compound; space group; case; method; four-phonon contribution to the total scattering rate of heat-carrying phonons at 300 K (BTE, r2SCAN+U) [%]; Λ_50 (r2SCAN+U phonon BTE, 300 K) [nm]
lithium nickel tin oxide (LiNiSnO4); Imma; temperature: 300; r2SCAN+U; 7.5; 54.0
CuCrO2; P63/mmc; temperature: 300; r2SCAN+U; 13.4; 151.2